* rhombohedral Bi3Au3La3As (R3c, #161): HSE06 hybrid DFT E_f -0.96 eV per atom